DFT results

[r2SCAN+rVV10] HgAg2GeTe2S2 [C2]: second-order elastic constant C11 = 59.1 GPa, second-order elastic constant C12 = 35.6 GPa, second-order elastic constant C13 = 28.6 GPa, second-order elastic constant C22 = 52.6 GPa, second-order elastic constant C23 = 36.8 GPa, second-order elastic constant C33 = 60.3 GPa
[r2SCAN] Ga2Nb4N [Pbam]: Re(ε) at 633 nm = 7.8, absorptive part ε2 of the complex permittivity for 633 nm light = 25
[r2SCAN] GaMoTi6 [P-6m2]: formation energy per atom = -0.08 eV per atom
[r2SCAN with spin–orbit coupling] TaLi7O6 [R3], valence-band holes: Seebeck coefficient at 600 K and a carrier concentration of 1e+18 cm⁻³ = 763 μV/K, Seebeck coefficient at 600 K and a carrier concentration of 1e+19 cm⁻³ = 565 μV/K, Seebeck coefficient at 600 K and a carrier concentration of 1e+20 cm⁻³ = 370 μV/K, Seebeck coefficient at 600 K and a carrier concentration of 1e+21 cm⁻³ = 198 μV/K
[r2SCAN] Sr15Ba [P4/mmm], neutral Sr vacancy (site 3 of 7), Sr-rich environment, 32 atoms per supercell: ΔEf = 1.17 eV
[r2SCAN] CaPdO5As [P-1]: energy separation to the next valence band of the same spin = 0.06 eV
[r2SCAN] Pt2RuHf [P4/mmm]: average imaginary part of the interband relative permittivity (800–2500 nm) = 35
[PBEsol+U] V2La5O12 [C2]: thin-film piezo coefficient e31f (max.) = 1.16 C/m², largest energy harvesting figure of merit e31,f²/ε = 6.3 GPa
[r2SCAN+rVV10] GdNaBr4 [P-1]: valence-band effective DOS at 300 K = 7.2e+19 cm^-3, energy separation to the next valence band of the same spin = 0.00 eV, energy distance to the opposite-spin VBM = 0.05 eV
[r2SCAN with spin–orbit coupling] Mg2CdZn2Te5 [I-4m2]: intrinsic carrier concentration ni at T = 900 K = 6.5e+14 cm^-3
[r2SCAN+rVV10] Pm-3m NiAl(110) on Cmcm Ta3N5(001) (remark: this method failed a lab check: work of separation): work of separation W_sep = 1.75 J/m^2
[r2SCAN] MgHfAu4 [C2/m]: Re(ε) at 633 nm = 3.8, absorptive part ε2 of the complex permittivity for 633 nm light = 19